{"formula": "AlAgIrZr", "sg": "F-43m, cubic", "xc": "PBEsol", "lowest zone-centre optic mode frequency (negative when imaginary) [cm^-1]": 77.15}
{"formula": "Ba2Mg3Al", "sg": "R-3m", "xc": "HISS", "lowest zone-centre optic mode frequency (negative when imaginary) [cm^-1]": 84.16}
{"formula": "Al2PtHf6", "sg": "P-62m, hexagonal", "case": "under 8 GPa pressure", "xc": "HSE06", "lowest zone-centre optic mode frequency (negative when imaginary) [cm^-1]": 92.11}
{"formula": "NSe2", "sg": "Im-3, cubic", "xc": "r2SCAN+D3(BJ)", "lowest zone-centre optic mode frequency (negative when imaginary) [cm^-1]": -27.71}
{"formula": "ZrSb2O6F2", "sg": "P-3m1", "xc": "rVV10", "lowest zone-centre optic mode frequency (negative when imaginary) [cm^-1]": -42.02}
{"formula": "Au7Sn", "sg": "Fm-3m", "xc": "HSE12", "lowest zone-centre optic mode frequency (negative when imaginary) [cm^-1]": 35.11}
{"formula": "Ag2Ti", "sg": "P6/mmm, hexagonal", "xc": "LDA", "lowest zone-centre optic mode frequency (negative when imaginary) [cm^-1]": 23.12}
{"formula": "ordered W0.5Mo0.5Pt", "sg": "Pmmm, orthorhombic", "xc": "optPBE-vdW", "lowest zone-centre optic mode frequency (negative when imaginary) [cm^-1]": 91.71}